Calculated properties

We ran r²SCAN on MnFeSi [Pnma] and found that its volume of the unit cell (Z = 4) is 146.9 Å³.